Simulation summary

* KPtIn3 [I4mm]: r²SCAN+rVV10 B_0 45 GPa
* rhombohedral FrUF6 [R-3]: r²SCAN+U average volume per atom 20 Å³/atom
* RhPt2Zn3 [P4/mmm]: r²SCAN modulus of rigidity 49.0 GPa, Young's modulus E 136 GPa, Poisson ratio (ν) 0.39, mass density 13.8 g/cm³, bulk modulus of elasticity 199 GPa, universal anisotropy index A^U 8.7
* rhombohedral silver indium disulfide [R-3m], free holes: r²SCAN with spin–orbit coupling (remark: The undoped crystal's own electrons and holes change the coefficient by 10 μV/K or more up to 10¹⁹ per cm³ at 600 K and up to 10²⁰ at 900 K, and the second set's often at heavier doping and lower temperature too. Those values, of which some even have their sign reversed, hang on the gap, and on giving electrons and holes the same relaxation time. r2SCAN usually makes a gap too narrow. HSE06 gives these bands a gap of 0.90 eV) Seebeck coefficient at 300 K and a carrier concentration of 1e+18 cm⁻³ 677 μV/K, Seebeck coefficient at 300 K and a carrier concentration of 1e+19 cm⁻³ 483 μV/K, Seebeck coefficient at 300 K and a carrier concentration of 1e+20 cm⁻³ 286 μV/K, Seebeck coefficient at 300 K and a carrier concentration of 1e+21 cm⁻³ 96 μV/K
* rhombohedral K2Hf(OH)6 [R-3]: r²SCAN+rVV10 Bader volume averaged over K sites 19.3 Å³, Bader volume averaged over Hf sites 9.9 Å³, Bader volume averaged over O sites 16.4 Å³, Bader volume averaged over H sites 1.6 Å³
* tetragonal Rb3ReH8 [I-42m]: r²SCAN formation energy -0.3 eV/atom
* monoclinic TaPd2Pt8 [C2/m]: r²SCAN mean ε2 over 800–2500 nm (interband only, no Drude term) 83
* Cr4GeSe8 [F-43m], neutral Ge-on-Se antisite (3-fold site), 26-atom cell: LDA average DOS within approximately ±0.4 eV of the Fermi level 0.397 states/eV per atom, spin polarisation near the Fermi level 38.89 %, net μ_spin per cell 20.12 Bohr magnetons, highest spin magnetic moment among all atomic sites 3.106 Bohr magnetons
* monoclinic Nb3Ru [C2/m]: GGA-PBEsol lattice parameter a 6.398 Å, length of lattice vector b 6.394 Å, c lattice constant 3.193 Å, mass density 9.656 g/cm³, average nearest-neighbour interatomic distance 2.766 Å, mean bond length at the Ru site for 8-fold coordination 2.768 Å
* rhombohedral discandium trisulfide (10-10) [R-3c], 5.5 Å film: HISS surface EA 4.5 eV
* trigonal ordered MnI1.5Br0.5 [P3m1]: HSE maximum absolute local magnetic moment on Mn (atomic-sphere integration) 4.62 Bohr magnetons
* monoclinic yttrium pentaphosphide [P2_1/m]: r²SCAN ⟨q_Bader⟩(Y) 1.89 e, ⟨q_Bader⟩(P) -0.38 e
* orthorhombic ZrAgAu [Imm2]: r²SCAN Zr 4d contribution to N(E_F) in states per eV per Zr atom 1.11, Ag 4d contribution to N(E_F) in states per eV per Ag atom 0.048, Au 5d contribution to N(E_F) in states per eV per Au atom 0.075
* BaCmCl5 [C2/c]: r²SCAN+rVV10 ⟨q_Bader⟩(Ba) 1.64 e, average QTAIM charge on Cm 2.08 e, ⟨q_Bader⟩(Cl) -0.74 e
* hexagonal La3Mg3Pd2Pt [P-62m]: r²SCAN N(E_F) including spin-orbit coupling 0.78 per eV per atom
* monoclinic MgCo3(P2O7)2 [P2_1/c]: r²SCAN+U principal component of the electric field gradient at the magnesium site 2.26 ×10²¹ V/m², η_Q(Mg) 0.05, magnitude of e²qQ/h at the Mg site 10.9 MHz, highest nuclear quadrupole resonance frequency of magnesium 3.26 MHz
* cubic Ti3AlC4 [Pm-3m], dilute O substituting for C (O(C)): r²SCAN heat of solution ΔH_sol at the solubility limit -1.23 eV, relaxation volume ΔV_rel -1.9 Å³ per solute atom
* amorphous Ge48As13Te39: r²SCAN+rVV10 (remark: a learned potential made the glass) harmonic specific heat at 500 K 0.261 J/g·K, harmonic specific heat at 600 K 0.262 J/g·K
* rhombohedral Ba2SrIn3Si3H3 [R3]: LDA computed minimum direct band gap 0.704 eV
* cubic yttrium hexaboride [Pm-3m], K substituting for Y (K(Y)), 1 in 4: WC (remark: doubtful: it includes the strain energy of another functional's geometry) ΔE_sub 1.3 eV
* hexagonal Mg4Pt2InSi [P-6m2]: r²SCAN ρλ along the worst axis 219 ×10⁻¹⁶ Ω m²
* tetragonal ordered K0.5Na0.5MgP [P4mm]: LDA+SOC formation energy -0.7 eV/atom
* GdNiIn [P-62m]: r²SCAN Gd 5d contribution to N(E_F) in states per eV per Gd atom 0.63, Gd 4f contribution to N(E_F) in states per eV per Gd atom 0.042, Ni 3d contribution to N(E_F) in states per eV per Ni atom 0.43, In 5s contribution to N(E_F) in states per eV per In atom 0.024, In 5p contribution to N(E_F) in states per eV per In atom 0.52
* tetragonal AgCuZnSnTe4 [I-4]: r²SCAN+rVV10 B_0 50 GPa